According to r2SCAN, the Ni6IrZn3Ga2(311) surface [#47] (remark: on (311), C next to Ir, H to Ir and Ni) has a DFT-r2SCAN energy of side-by-side CH4 dissociation products of -0.21 eV. According to r2SCAN, Ca2Mg5Zn2Al [#127] has a free-carrier plasma frequency of 4.61 eV, a root-mean-square Fermi velocity of 6.10 ×10⁵ m/s, a λ × ρ0 of 15.2 ×10⁻¹⁶ Ω m², a minimum plasma frequency of 4.27 eV, an ωp,max of 5.23 eV and a ρ0λ along the best axis of 12.6 ×10⁻¹⁶ Ω m². At the r2SCAN level, Hf6RhIr5 [C2/m] shows an unscreened free-carrier plasma energy ħω_p of 3.47 eV, a minimum unscreened plasma energy over polarizations of 2.33 eV, a lowest volume plasmon energy Ep of 13.75 eV, a solar-weighted absorptance of an optically thick sample of 46 %, a luminous transmittance T_lum for a 10 nm thin film of 23 % and a hyperbolic bandwidth of 0.00 eV. At the HSE06 level, CsLiSnBr4Cl2 [#5] (-3% biaxial strain in the (001) plane) shows a theoretical energy gap of 3.43 eV.